First-principles data

With SevenNet-l3i5 (machine-learned potential), we obtain for Bi2InGaO6 (P-3m1) a unit cell volume (10 atoms) of 152.3 Å³. Calculations on orthorhombic titanium niobium boride TiNb2B (Pmmn) with DFT (r2SCAN) yield a cell volume of 228.6 Å³ and a number of atoms in the cell of 16. With DFT (r2SCAN), we obtain for hexagonal Ag3Zn intermetallic (P6_3/mmc) a conventional cell volume of 131.6 Å³ and a number of atoms in the cell of 8. With DFT (r2SCAN), we obtain for tetragonal Ba3MgN2O (P4/mmm) a unit cell volume (Z = 1) of 161.2 Å³.